Ba2HfZrO6 in Fm-3m, species: BaO; DFT (r2SCAN); energy to give off solid BaO: 1.24 eV per formula unit of BaO; relative mass loss Δm/m_0 for the first BaO release step: 23.9 %